Simulation summary

We ran r2SCAN on LaAuGe3 (I4mm) and found that its unit cell volume is 213.0 Å³ and its number of atoms in the cell is 10. We ran r2SCAN on AgZn5C3 (P3m1) and found that its cell volume is 113.1 Å³ and its number of atoms in the cell is 9. We ran r2SCAN+U on Ba2CuTeO6 (#2) and found that its conventional cell volume (Z = 2) is 284.4 Å³. When the Pm-U-Sn compound PmUSn3 (#2) is calculated with r2SCAN, the volume of the unit cell (10 atoms) is 273.1 Å³ and the volume per atom is 27.31 Å³. When the lanthanum platinum germanide La2Pt3Ge5 (#129) is calculated with r2SCAN, the unit-cell volume (Z = 2) is 398.2 Å³. When Fr2NiBr5 (I4mm) is calculated with r2SCAN+U+rVV10, the unit-cell volume is 600.5 Å³ and the number of formula units Z is 2. We ran r2SCAN+rVV10 on the iridium molybdenum oxide Ir2MoO7 (#36) and found that its cell volume (40 atoms) is 445.6 Å³ and its volume per atom is 11.14 Å³. When the hafnium platinum indium antimonide Hf2Pt2InSb (#122) is calculated with PET-OMat-S (machine-learned potential), the cell volume is 518.7 Å³, the number of atoms in the cell is 24 and the volume per atom is 21.61 Å³.